First-principles data

Within r2SCAN+U, monoclinic Mn<sub>2</sub>MgAsO<sub>4</sub> (C2/c, No. 15) is found to have an average net Bader charge per Mg atom of 1.76 e, an average net Bader charge per Mn atom of 1.50 e, an average net Bader charge per As atom of 1.02 e and an average net Bader charge per O atom of -1.44 e. MoCo3Al2 (P4/mmm) was studied in r2SCAN meta-GGA, where its reflectance at 450 nm equals 49 %, its reflectance at 550 nm equals 51 %, its reflectance at 633 nm equals 52 % and its reflectance at 650 nm equals 53 %.